DFT results

With vdW-DF-cx, we obtain for hexagonal Al$_{2}$NP in P-6m2 a volume of the unit cell (4 atoms) of 78.37 Å³ and a volume per atom of 19.59 Å³. Calculations on rhombohedral Ga$_{4}$NPAs$_{2}$ in R3m with DFT-PBE yield a cell volume (hexagonal axes, 24 atoms) of 478.9 Å³. With DFT (r2SCAN), we obtain for tetragonal RhIrIn$_{4}$ intermetallic in P4/mmm a unit cell volume of 127.6 Å³, a number of atoms in the cell of 6 and a volume per atom of 21.27 Å³. Calculations on Ti4C2H3 in P3m1 with DFT (r2SCAN) yield a unit cell volume of 82.35 Å³, a number of atoms in the cell of 9 and a volume per atom of 9.150 Å³. With r2SCAN+rVV10, we obtain for monoclinic Sc$_{3}$Se$_{2}$S$_{2}$ in C2/m a unit cell volume (14 atoms) of 299.7 Å³. Calculations on hexagonal zirconium tungsten nitride ZrWN$_{2}$ in P-6 with DFT-PBEsol yield a unit cell volume of 138.2 Å³ and a number of formula units Z of 3. With r2SCAN+rVV10, we obtain for monoclinic Ag$_{4}$TeS$_{5}$ in Cm a volume of the unit cell of 476.8 Å³, a number of formula units Z of 2 and a volume per atom of 23.84 Å³. Calculations on monoclinic Ta$_{2}$NbSe$_{6}$H$_{3}$ in Cm with HSE06+D3 yield a conventional cell volume (Z = 2) of 402.3 Å³ and a volume per atom of 16.76 Å³. Calculations on trigonal SnGeSi in P-3m1 with DFT-PBEsol yield a unit cell volume (Z = 2) of 152.3 Å³. Calculations on rhombohedral Sb$_{2}$STe$_{2}$ in R3m with PET-OMAD-S+D3(BJ) (machine-learned potential) yield a unit cell volume (hexagonal axes) of 404.5 Å³, a number of formula units Z of 3 and a volume per atom of 26.97 Å³. Calculations on hexagonal Ru$_{9}$Co intermetallic in P-6m2 with DFT-PBEsol yield a volume of the conventional unit cell (Z = 1) of 130.5 Å³. Calculations on orthorhombic In$_{3}$Al$_{2}$As$_{4}$Sb in Imm2 with DFT-PBEsol yield a cell volume V (20 atoms) of 542.0 Å³. Calculations on orthorhombic thallium tungsten oxide Tl$_{2}$WO$_{4}$ in Fdd2 with DFT-PBE yield a unit cell volume of 1263 Å³ and a number of formula units Z of 8. Calculations on orthorhombic calcium aluminum copper sulfide CaAlCuS$_{3}$ in Cmcm with MACE-MPA-0 (machine-learned potential) yield a cell volume V (24 atoms) of 430.6 Å³. Calculations on orthorhombic lithium titanium molybdenum sulfide LiTiMoS$_{4}$ in Imma with DFT (r2SCAN) yield a unit cell volume of 528.6 Å³ and a number of atoms in the cell of 28. Calculations on pyrite-type PtSb$_{2}$ in Pa-3 with DFT (r2SCAN) yield a volume of the conventional unit cell of 275.2 Å³, a number of atoms in the cell of 12 and a volume per atom of 22.93 Å³.